Simulation summary

| crystal | space group | functional | result |
|---|---|---|---|
| monoclinic Zn2RuLa | P21/m | DFT-r2SCAN | ⟨q_Bader⟩(La) 1.27 e; ⟨q_Bader⟩(Ru) -0.95 e; ⟨q_Bader⟩(Zn) -0.16 e |
| hexagonal In2Rh3Ba | P6/mmm | DFT-r2SCAN | ⟨q_Bader⟩(Ba) 1.25 e; ⟨q_Bader⟩(Rh) -0.69 e; ⟨q_Bader⟩(In) 0.41 e |
| tetragonal Ga6Er | P4/nbm | DFT-r2SCAN | ⟨q_Bader⟩(Er) 1.52 e; ⟨q_Bader⟩(Ga) -0.25 e |
| rhombohedral ordered HfAs0.5P0.5 | R3m | DFT-r2SCAN | ⟨q_Bader⟩(Hf) 1.70 e; ⟨q_Bader⟩(As) -1.49 e; ⟨q_Bader⟩(P) -1.90 e |
| cubic WVNbTa | F-43m | DFT-r2SCAN | ⟨q_Bader⟩(Ta) 0.27 e; ⟨q_Bader⟩(Nb) 0.51 e; ⟨q_Bader⟩(V) 0.51 e; ⟨q_Bader⟩(W) -1.30 e |
| RbV2WO8 | C2/m | r²SCAN+U | ⟨q_Bader⟩(Rb) 0.91 e; ⟨q_Bader⟩(V) 2.27 e; ⟨q_Bader⟩(W) 3.09 e; ⟨q_Bader⟩(O) -1.07 e |
| tetragonal Al3Ag4MgY2 | P-4m2 | DFT-r2SCAN | ⟨q_Bader⟩(Y) 1.71 e; ⟨q_Bader⟩(Mg) 1.49 e; ⟨q_Bader⟩(Ag) -1.86 e; ⟨q_Bader⟩(Al) 0.84 e |
| triclinic AgPdBF6 | P1 | DFT-r2SCAN | ⟨q_Bader⟩(Ag) 0.87 e; ⟨q_Bader⟩(Pd) 1.11 e; ⟨q_Bader⟩(B) 2.52 e; ⟨q_Bader⟩(F) -0.75 e |
| Hf4ZnAl | C2/m | DFT-r2SCAN | ⟨q_Bader⟩(Zn) -1.11 e; ⟨q_Bader⟩(Al) -1.02 e |
| tetragonal PdY2SrO5 | P4/mbm | DFT-r2SCAN | ⟨q_Bader⟩(Sr) 1.62 e; ⟨q_Bader⟩(Y) 2.19 e; ⟨q_Bader⟩(Pd) 0.73 e; ⟨q_Bader⟩(O) -1.34 e |
| SrAg2ZnIn | Imm2 | DFT-r2SCAN | ⟨q_Bader⟩(Sr) 1.42 e; ⟨q_Bader⟩(Ag) -0.55 e; ⟨q_Bader⟩(Zn) -0.24 e; ⟨q_Bader⟩(In) -0.08 e |
| orthorhombic Ir6Ti5Zr | Immm | DFT-r2SCAN | ⟨q_Bader⟩(Zr) 1.54 e; ⟨q_Bader⟩(Ti) 1.53 e; ⟨q_Bader⟩(Ir) -1.53 e |
| orthorhombic PtNp | Cmcm | DFT-r2SCAN | ⟨q_Bader⟩(Np) 1.46 e; ⟨q_Bader⟩(Pt) -1.46 e |
| Ni5CoSe12 | C2/m | r²SCAN+rVV10 | ⟨q_Bader⟩(Ni) 0.49 e; ⟨q_Bader⟩(Co) 0.54 e; ⟨q_Bader⟩(Se) -0.25 e |
| Y2Sc3S4 | P-3m1 | DFT-r2SCAN | ⟨q_Bader⟩(Y) 1.72 e; ⟨q_Bader⟩(Sc) 1.11 e; ⟨q_Bader⟩(S) -1.69 e |
| YSc2Ag6 | C2/m | DFT-r2SCAN | ⟨q_Bader⟩(Y) 1.66 e; ⟨q_Bader⟩(Sc) 1.57 e; ⟨q_Bader⟩(Ag) -0.80 e |
| monoclinic Pd7Ca3Si4 | C2/m | DFT-r2SCAN | ⟨q_Bader⟩(Ca) 1.39 e; ⟨q_Bader⟩(Pd) -0.73 e; ⟨q_Bader⟩(Si) 0.23 e |
| trigonal Ta4Eu5O15 | P-3m1 | DFT-r2SCAN | ⟨q_Bader⟩(Eu) 1.67 e; ⟨q_Bader⟩(Ta) 2.93 e; ⟨q_Bader⟩(O) -1.34 e |
| Zr3Zn3C | Fd-3m | DFT-r2SCAN | ⟨q_Bader⟩(Zr) 1.47 e; ⟨q_Bader⟩(Zn) -0.70 e; ⟨q_Bader⟩(C) -2.29 e |
| monoclinic C6H6N2O2 | P21/c | r²SCAN+rVV10 | ⟨q_Bader⟩(C) 0.49 e; ⟨q_Bader⟩(H) 0.36 e; ⟨q_Bader⟩(O) -1.23 e; ⟨q_Bader⟩(N) -1.32 e |
| rhombohedral Pt2Pd2Ru | R-3m | DFT-r2SCAN | ⟨q_Bader⟩(Ru) 0.33 e; ⟨q_Bader⟩(Pd) 0.02 e; ⟨q_Bader⟩(Pt) -0.18 e |
| tetragonal tin(II) oxysulfate | P-421c | DFT-r2SCAN | ⟨q_Bader⟩(Sn) 1.49 e; ⟨q_Bader⟩(S) 4.06 e; ⟨q_Bader⟩(O) -1.41 e |
| rhombohedral AgPd2Sc4 | R-3m | DFT-r2SCAN | ⟨q_Bader⟩(Sc) 1.49 e; ⟨q_Bader⟩(Pd) -2.34 e; ⟨q_Bader⟩(Ag) -1.29 e |
| triclinic C15H10ClFO2S | P-1 | r²SCAN+rVV10 | ⟨q_Bader⟩(C) 0.08 e; ⟨q_Bader⟩(H) 0.09 e; ⟨q_Bader⟩(O) -1.24 e; ⟨q_Bader⟩(S) 1.38 e; ⟨q_Bader⟩(Cl) -0.24 e; ⟨q_Bader⟩(F) -0.70 e |
| orthorhombic SnRh2Ca6 | Immm | DFT-r2SCAN | ⟨q_Bader⟩(Ca) 1.20 e; ⟨q_Bader⟩(Rh) -2.17 e; ⟨q_Bader⟩(Sn) -2.38 e |
| KTlSeO3 | P-3m1 | DFT-r2SCAN | ⟨q_Bader⟩(K) 0.87 e; ⟨q_Bader⟩(Tl) 0.76 e; ⟨q_Bader⟩(Se) 1.96 e; ⟨q_Bader⟩(O) -1.19 e |
| tetragonal MnYbO4 | I41/amd | r²SCAN+U | ⟨q_Bader⟩(Yb) 2.23 e; ⟨q_Bader⟩(Mn) 2.01 e; ⟨q_Bader⟩(O) -1.06 e |
| Ba3YIr2O9 | P63/mmc | DFT-r2SCAN | ⟨q_Bader⟩(Ba) 1.61 e; ⟨q_Bader⟩(Y) 2.19 e; ⟨q_Bader⟩(Ir) 1.82 e; ⟨q_Bader⟩(O) -1.18 e |
| triclinic neodymium orthoborate | P-1 | DFT-r2SCAN | ⟨q_Bader⟩(Nd) 2.30 e; ⟨q_Bader⟩(B) 2.41 e; ⟨q_Bader⟩(O) -1.57 e |
| Li3Mg2PuO6 | C2/m | r²SCAN+U | ⟨q_Bader⟩(Li) 0.90 e; ⟨q_Bader⟩(Mg) 1.74 e; ⟨q_Bader⟩(Pu) 2.49 e; ⟨q_Bader⟩(O) -1.45 e |
| monoclinic SnNiLa2O6 | P21/c | r²SCAN+U | ⟨q_Bader⟩(La) 2.16 e; ⟨q_Bader⟩(Ni) 1.34 e; ⟨q_Bader⟩(Sn) 2.51 e; ⟨q_Bader⟩(O) -1.36 e |
| orthorhombic Pd2Hf3Si3 | Cmcm | DFT-r2SCAN | ⟨q_Bader⟩(Hf) 1.47 e; ⟨q_Bader⟩(Pd) -1.12 e; ⟨q_Bader⟩(Si) -0.72 e |